| Crystal | Symmetry | System | Functional | Result | measured |
|---|---|---|---|---|---|
| orthorhombic SnZnN2 | Pna21, orthorhombic | - | r2SCAN | theoretical density 6.54 g/cm3; energy relative to competing phases -71 meV per atom; E_coh per atom 3.67 eV/atom | - |
| V2O5 | C2/m, monoclinic | ISPIN = 1 | r²SCAN+rVV10 | theoretical density 3.28 g/cm3; E_coh per atom 5.91 eV/atom | V2O5 (orthorhombic, Pmmn): cohesive energy 3802 kJ/mol (atomization energy at 0 K); V2O5 (rhombic, Pmmn): density 3.357 g/cm³ (291 K) |
| HgBi2F8 | R-3m, rhombohedral | - | r2SCAN | theoretical density 8.68 g/cm3; energy relative to competing phases 34 meV per atom; E_coh per atom 3.40 eV/atom | - |
| TlZn2CuPd6 | P4/nmm, tetragonal | - | r2SCAN | theoretical density 11.63 g/cm3; energy relative to competing phases 2 meV per atom; E_coh per atom 3.74 eV/atom; density of states at the Fermi level 0.25 per eV per atom | - |
| Al2NiY | Cmcm, orthorhombic | - | PBE | theoretical density 4.67 g/cm3; energy relative to competing phases -38 meV per atom; E_coh per atom 4.61 eV/atom; density of states at the Fermi level 0.43 per eV per atom | - |
| RhNbSb | P63mc, hexagonal | - | r2SCAN | theoretical density 9.83 g/cm3; energy relative to competing phases 248 meV per atom; E_coh per atom 5.14 eV/atom; density of states at the Fermi level 0.76 per eV per atom | - |
| HfBaN2 | P4/nmm, tetragonal | - | PBE | theoretical density 7.86 g/cm3; energy relative to competing phases -123 meV per atom; E_coh per atom 6.03 eV/atom | - |
| BiFeO3 | P31c | - | r²SCAN+U | theoretical density 7.82 g/cm3; energy relative to competing phases 57 meV per atom | BiFeO3 (rhombohedral R3c): density 8.33 g/cm³ (powder, X-ray density, XRD Rietveld) |